{"formula": "Ag₆Au₂Sb", "sg": "Immm, #71", "xc": "GGA-PBEsol", "Voigt–Reuss–Hill shear modulus [GPa]": 29.05, "Hill-averaged Young's modulus [GPa]": 80.53, "Poisson's ratio from the Hill-averaged bulk and shear moduli": 0.386, "longitudinal acoustic velocity (polycrystalline average) [km/s]": 3.585, "isotropic aggregate V_S [km/s]": 1.544, "Θ_D (elastic) [K]": 199.7}
{"formula": "C₂Zr₃", "sg": "P4/mbm, #127", "xc": "MACE-MPA-0 (machine-learned potential)", "Voigt–Reuss–Hill shear modulus [GPa]": 82.29, "Hill-averaged Young's modulus [GPa]": 211.2, "single-crystal elastic constant C11 [GPa]": 252.8, "single-crystal elastic constant C12 [GPa]": 94.12, "single-crystal elastic constant C13 [GPa]": 118.2, "single-crystal elastic constant C33 [GPa]": 308.0}
{"formula": "Br₄CsIn₂Tl", "sg": "P2/m, #10", "xc": "GGA-PBEsol", "Voigt–Reuss–Hill shear modulus [GPa]": 6.23, "Hill-averaged Young's modulus [GPa]": 16.82, "Poisson's ratio from the Hill-averaged bulk and shear moduli": 0.349, "longitudinal acoustic velocity (polycrystalline average) [km/s]": 2.340, "isotropic aggregate V_S [km/s]": 1.127}
{"formula": "As₄Cd₂GeSn", "sg": "I4̄2m, #121", "xc": "SevenNet-l3i5 (machine-learned potential)", "Voigt–Reuss–Hill shear modulus [GPa]": 17.44, "Hill-averaged Young's modulus [GPa]": 46.83, "single-crystal elastic constant C11 [GPa]": 64.42, "single-crystal elastic constant C12 [GPa]": 40.36, "single-crystal elastic constant C13 [GPa]": 41.35, "single-crystal elastic constant C33 [GPa]": 71.61}
{"formula": "F₁₀HgIn₂Mg", "sg": "P1̄, #2", "xc": "r²SCAN", "Voigt–Reuss–Hill shear modulus [GPa]": 16.34, "Hill-averaged Young's modulus [GPa]": 42.12, "Poisson's ratio from the Hill-averaged bulk and shear moduli": 0.289, "longitudinal acoustic velocity (polycrystalline average) [km/s]": 3.190, "isotropic aggregate V_S [km/s]": 1.738}
{"formula": "Br₂GaI", "sg": "C2/m, #12", "xc": "r2SCAN+D3(BJ)", "Voigt–Reuss–Hill shear modulus [GPa]": 9.52, "Hill-averaged Young's modulus [GPa]": 24.37, "Poisson's ratio from the Hill-averaged bulk and shear moduli": 0.280}
{"formula": "Pb₄S₅Sr", "sg": "Immm, #71", "xc": "PET-OMat-S (machine-learned potential)", "Voigt–Reuss–Hill shear modulus [GPa]": 27.29, "Hill-averaged Young's modulus [GPa]": 69.11, "maximum zone-centre vibrational frequency of the computational cell [cm-1]": 225.1, "Poisson's ratio from the Hill-averaged bulk and shear moduli": 0.266, "longitudinal acoustic velocity (polycrystalline average) [km/s]": 3.617, "isotropic aggregate V_S [km/s]": 2.041}
{"formula": "Ga₄InSb₅", "sg": "Imm2, #44", "xc": "PET-OMAD-S (machine-learned potential)", "Voigt–Reuss–Hill shear modulus [GPa]": 24.37, "Hill-averaged Young's modulus [GPa]": 62.14, "Poisson's ratio from the Hill-averaged bulk and shear moduli": 0.275, "theoretical Vickers hardness (H_v, empirical model) [GPa]": 3.680, "longitudinal acoustic velocity (polycrystalline average) [km/s]": 3.740, "isotropic aggregate V_S [km/s]": 2.084}
{"formula": "AgAu", "sg": "P2₁/m, #11", "xc": "MACE-MPA-0 (machine-learned potential)", "Voigt–Reuss–Hill shear modulus [GPa]": 27.59, "Hill-averaged Young's modulus [GPa]": 75.81, "Poisson's ratio from the Hill-averaged bulk and shear moduli": 0.374, "longitudinal acoustic velocity (polycrystalline average) [km/s]": 3.123, "isotropic aggregate V_S [km/s]": 1.401, "Θ_D (elastic) [K]": 179.5}
{"formula": "BaPbMo2O6", "sg": "Fm-3m", "xc": "PET-OMat-S (machine-learned potential)", "Voigt–Reuss–Hill shear modulus [GPa]": 48.69, "Hill-averaged Young's modulus [GPa]": 132.0, "maximum zone-centre vibrational frequency of the computational cell [cm-1]": 649.7, "Poisson's ratio from the Hill-averaged bulk and shear moduli": 0.356, "longitudinal acoustic velocity (polycrystalline average) [km/s]": 5.374, "isotropic aggregate V_S [km/s]": 2.542}
{"formula": "Mo₂Nb₃W₃", "sg": "Cmm2, #35", "xc": "MACE-MPA-0 (machine-learned potential)", "Voigt–Reuss–Hill shear modulus [GPa]": 86.23, "Hill-averaged Young's modulus [GPa]": 234.4, "Poisson's ratio from the Hill-averaged bulk and shear moduli": 0.359, "longitudinal acoustic velocity (polycrystalline average) [km/s]": 5.551, "isotropic aggregate V_S [km/s]": 2.603, "Θ_D (elastic) [K]": 341.5}
{"formula": "Se₅Sn₆", "sg": "C2/m, #12", "xc": "MACE-MPA-0 (machine-learned potential)", "Voigt–Reuss–Hill shear modulus [GPa]": 12.49, "Hill-averaged Young's modulus [GPa]": 32.69, "Poisson's ratio from the Hill-averaged bulk and shear moduli": 0.309, "longitudinal acoustic velocity (polycrystalline average) [km/s]": 2.759, "isotropic aggregate V_S [km/s]": 1.450, "Θ_D (elastic) [K]": 158.7}
{"formula": "Ir₄Pb₅Sn₃", "sg": "P4̄3m, #215", "xc": "HSE", "Voigt–Reuss–Hill shear modulus [GPa]": 28.76, "Hill-averaged Young's modulus [GPa]": 79.32, "maximum zone-centre vibrational frequency of the computational cell [cm-1]": 152.6, "E_mix (ref. IrSn₂ and IrPb₂, both Fm3̄m) [meV atom⁻¹]": 23.38, "Poisson's ratio from the Hill-averaged bulk and shear moduli": 0.379, "longitudinal acoustic velocity (polycrystalline average) [km/s]": 3.367}
{"formula": "ZrGe3", "sg": "Cmcm", "xc": "GGA-PBEsol", "Voigt–Reuss–Hill shear modulus [GPa]": 69.73, "Hill-averaged Young's modulus [GPa]": 172.7, "Poisson's ratio from the Hill-averaged bulk and shear moduli": 0.238, "longitudinal acoustic velocity (polycrystalline average) [km/s]": 5.323, "isotropic aggregate V_S [km/s]": 3.120, "Θ_D (elastic) [K]": 393.6}
{"formula": "Cu₂Y₃Zn₄", "sg": "C2/m, #12", "xc": "MACE-MPA-0 (machine-learned potential)", "Voigt–Reuss–Hill shear modulus [GPa]": 25.72, "Hill-averaged Young's modulus [GPa]": 67.60, "Poisson's ratio from the Hill-averaged bulk and shear moduli": 0.314, "longitudinal acoustic velocity (polycrystalline average) [km/s]": 3.950, "isotropic aggregate V_S [km/s]": 2.056, "Θ_D (elastic) [K]": 252.9}
{"formula": "AlMg₃Y₃Zn₂", "sg": "P6̄2m, #189", "xc": "PET-OMat-S (machine-learned potential)", "remark": "doubtful: it relaxed to a cell whose proportions differ from the given one's by over 8%", "Voigt–Reuss–Hill shear modulus [GPa]": 24.76, "Hill-averaged Young's modulus [GPa]": 64.55, "single-crystal elastic constant C11 [GPa]": 75.29, "single-crystal elastic constant C12 [GPa]": 34.81, "single-crystal elastic constant C13 [GPa]": 50.11, "single-crystal elastic constant C33 [GPa]": 76.23}
{"formula": "Ta10MoW", "sg": "C2/m", "xc": "PET-MAD-S 1.6 (machine-learned potential)", "Voigt–Reuss–Hill shear modulus [GPa]": 48.54, "Hill-averaged Young's modulus [GPa]": 131.3, "maximum zone-centre vibrational frequency of the computational cell [cm-1]": 184.1, "E_mix (ref. Ta₅Mo and Ta₅W, both P2/m) [meV atom⁻¹]": 0.130, "Poisson's ratio from the Hill-averaged bulk and shear moduli": 0.353, "longitudinal acoustic velocity (polycrystalline average) [km/s]": 3.611}
{"formula": "As₃Na₄PTl₄", "sg": "P1, #1", "xc": "PET-OMAD-S (machine-learned potential)", "Voigt–Reuss–Hill shear modulus [GPa]": 9.87, "Hill-averaged Young's modulus [GPa]": 26.20, "Poisson's ratio from the Hill-averaged bulk and shear moduli": 0.328, "longitudinal acoustic velocity (polycrystalline average) [km/s]": 2.565, "isotropic aggregate V_S [km/s]": 1.299, "Θ_D (elastic) [K]": 143.5}
{"formula": "MgSr₂Zn", "sg": "P4/mmm, #123", "xc": "MACE-MPA-0 (machine-learned potential)", "Voigt–Reuss–Hill shear modulus [GPa]": 16.93, "Hill-averaged Young's modulus [GPa]": 41.34, "single-crystal elastic constant C11 [GPa]": 41.98, "single-crystal elastic constant C12 [GPa]": 13.03, "single-crystal elastic constant C13 [GPa]": 18.08, "single-crystal elastic constant C33 [GPa]": 40.00}
{"formula": "AlB5P5As", "sg": "Pm", "xc": "PET-OMat-S (machine-learned potential)", "Voigt–Reuss–Hill shear modulus [GPa]": 96.48, "Hill-averaged Young's modulus [GPa]": 230.2, "Poisson's ratio from the Hill-averaged bulk and shear moduli": 0.193, "theoretical Vickers hardness (H_v, empirical model) [GPa]": 14.57, "longitudinal acoustic velocity (polycrystalline average) [km/s]": 8.905, "isotropic aggregate V_S [km/s]": 5.491}
{"formula": "Fe2MnPt2Ni", "sg": "P4mm", "xc": "MACE-MPA-0 (machine-learned potential)", "remark": "not the ground state", "Voigt–Reuss–Hill shear modulus [GPa]": 86.87, "Hill-averaged Young's modulus [GPa]": 226.6, "single-crystal elastic constant C11 [GPa]": 308.3, "single-crystal elastic constant C12 [GPa]": 87.04, "single-crystal elastic constant C13 [GPa]": 166.5, "single-crystal elastic constant C33 [GPa]": 292.7}
{"formula": "MnN₂W", "sg": "P6₃/mmc, #194", "xc": "SevenNet-0 (machine-learned potential)", "Voigt–Reuss–Hill shear modulus [GPa]": 93.45, "Hill-averaged Young's modulus [GPa]": 250.0, "single-crystal elastic constant C11 [GPa]": 401.4, "single-crystal elastic constant C12 [GPa]": 246.9, "single-crystal elastic constant C13 [GPa]": 148.5, "single-crystal elastic constant C33 [GPa]": 428.0}
{"formula": "Al₆Sc₂Zr", "sg": "P6/mmm, #191", "xc": "PET-OMat-S (machine-learned potential)", "Voigt–Reuss–Hill shear modulus [GPa]": 63.74, "Hill-averaged Young's modulus [GPa]": 155.1, "single-crystal elastic constant C11 [GPa]": 176.0, "single-crystal elastic constant C12 [GPa]": 56.94, "single-crystal elastic constant C13 [GPa]": 51.42, "single-crystal elastic constant C33 [GPa]": 151.4}
{"formula": "AlTaTiW", "sg": "P4mm, #99", "xc": "PET-OMat-S (machine-learned potential)", "Voigt–Reuss–Hill shear modulus [GPa]": 80.68, "Hill-averaged Young's modulus [GPa]": 208.3, "single-crystal elastic constant C11 [GPa]": 263.1, "single-crystal elastic constant C12 [GPa]": 135.0, "single-crystal elastic constant C13 [GPa]": 117.7, "single-crystal elastic constant C33 [GPa]": 233.7}
{"formula": "Ir7Co", "sg": "Fm-3m", "xc": "SevenNet-l3i5 (machine-learned potential)", "Voigt–Reuss–Hill shear modulus [GPa]": 122.8, "Hill-averaged Young's modulus [GPa]": 327.5, "single-crystal elastic constant C11 [GPa]": 425.4, "single-crystal elastic constant C12 [GPa]": 280.0, "single-crystal elastic constant C44 [GPa]": 174.4, "Poisson's ratio from the Hill-averaged bulk and shear moduli": 0.334}
{"formula": "CsMg2Cd2As3", "sg": "Pmmm", "xc": "PET-OMAD-S+D3(BJ) (machine-learned potential)", "Voigt–Reuss–Hill shear modulus [GPa]": 22.67, "Hill-averaged Young's modulus [GPa]": 55.65, "Poisson's ratio from the Hill-averaged bulk and shear moduli": 0.227, "longitudinal acoustic velocity (polycrystalline average) [km/s]": 3.480, "isotropic aggregate V_S [km/s]": 2.068, "Θ_D (elastic) [K]": 234.1}
{"formula": "HfO₆Pd₂", "sg": "P3̄1m, #162", "xc": "GGA-PBEsol", "Voigt–Reuss–Hill shear modulus [GPa]": 92.32, "Hill-averaged Young's modulus [GPa]": 242.8, "single-crystal elastic constant C11 [GPa]": 358.6, "single-crystal elastic constant C12 [GPa]": 178.2, "single-crystal elastic constant C13 [GPa]": 179.3}
{"formula": "HfP₂Sb₂Zr₃", "sg": "P3m1, #156", "xc": "PET-OMat-S (machine-learned potential)", "Voigt–Reuss–Hill shear modulus [GPa]": 68.56, "Hill-averaged Young's modulus [GPa]": 171.7, "single-crystal elastic constant C11 [GPa]": 178.6, "single-crystal elastic constant C12 [GPa]": 82.20, "single-crystal elastic constant C13 [GPa]": 78.53, "single-crystal elastic constant C33 [GPa]": 205.7}
{"formula": "HgMgP₄PbSn", "sg": "I4̄, #82", "xc": "PET-MAD-S 1.6 (machine-learned potential)", "Voigt–Reuss–Hill shear modulus [GPa]": 24.22, "Hill-averaged Young's modulus [GPa]": 63.95, "single-crystal elastic constant C11 [GPa]": 78.29, "single-crystal elastic constant C12 [GPa]": 50.83, "single-crystal elastic constant C13 [GPa]": 49.03, "single-crystal elastic constant C33 [GPa]": 78.72}
{"formula": "GeMg₂O₆Si", "sg": "C2/m, #12", "xc": "MACE-MPA-0+D3(BJ) (machine-learned potential)", "Voigt–Reuss–Hill shear modulus [GPa]": 94.42, "Hill-averaged Young's modulus [GPa]": 244.4, "maximum zone-centre vibrational frequency of the computational cell [cm-1]": 772.2, "E_mix (ref. MgSiO₃ and MgGeO₃, both Cmcm) [meV atom⁻¹]": 5.698, "Poisson's ratio from the Hill-averaged bulk and shear moduli": 0.294, "longitudinal acoustic velocity (polycrystalline average) [km/s]": 8.318}
{"formula": "Ag₂CuTaTe₄", "sg": "P4̄2m, #111", "xc": "PET-OMat-S (machine-learned potential)", "Voigt–Reuss–Hill shear modulus [GPa]": 10.14, "Hill-averaged Young's modulus [GPa]": 26.11, "single-crystal elastic constant C11 [GPa]": 37.15, "single-crystal elastic constant C12 [GPa]": 12.23, "single-crystal elastic constant C13 [GPa]": 12.24, "single-crystal elastic constant C33 [GPa]": 36.84}
{"formula": "CoGaMoRh", "sg": "P4/mmm, #123", "case": "superlattice with a 2 + 2 repeat", "xc": "PET-OMat-S (machine-learned potential)", "Voigt–Reuss–Hill shear modulus [GPa]": 55.44, "Hill-averaged Young's modulus [GPa]": 152.2, "Poisson's ratio from the Hill-averaged bulk and shear moduli": 0.372, "longitudinal acoustic velocity (polycrystalline average) [km/s]": 5.212, "isotropic aggregate V_S [km/s]": 2.352, "Θ_D (elastic) [K]": 331.1}